Within HSE06 + SOC, CB electrons in AlAgO2 (Pna21) is found to have a Seebeck coefficient at 300 K (doping 1e+18 per cm³) of -373 μV/K, a Seebeck coefficient at 300 K (doping 1e+19 per cm³) of -186 μV/K and a Seebeck coefficient at 300 K (doping 1e+20 per cm³) of -55 μV/K.
UFeBa2O6 (Fm-3m) was studied in r²SCAN+U, where its sizes of spin moments (with spin-orbit coupling, Fe) equals 4.01 μB, its sizes of spin moments (with spin-orbit coupling, U) equals 0.94 μB and its net spin moment (with spin-orbit coupling) equals 5.94 μB per formula unit.